crystal & space group & system & theory & γ$_{avg}$ [J/m^2] & mean direction-averaged surface stress (tensile positive) [N/m] \\
\hline
cubic Gd$_{3}$ScO (gadolinium scandium oxide) & Pm-3m, #221 & (110) surface, terminated by GdScO over 2 Gd and, on the other side, terminated by 2 Gd over GdScO & r²SCAN & 1.24 & 0.5 \\
ZrTi7N8 & Fm-3m & (111) surface, ending in half a plane of Ti over 4 N & r²SCAN & 3.21 & -0.8 \\
triclinic Ca$_{8}$In$_{3}$ intermetallic & P-1, #2 & (010) surface, terminated by half a plane of Ca over In and 2 Ca and, on the other side, terminated by half a plane of Ca over Ca$_{2}$In & r²SCAN & 0.70 & 0.4 \\
orthorhombic ordered GeTe$_{0.25}$Se$_{0.75}$(100) & Pmn2$_{1}$, #31 & terminated by Ge$_{2}$Se$_{2}$ over Ge$_{2}$TeSe and, on the other side, terminated by Ge$_{2}$TeSe over Ge$_{2}$Se$_{2}$ & r2SCAN+rVV10 & 0.28 & -0.1 \\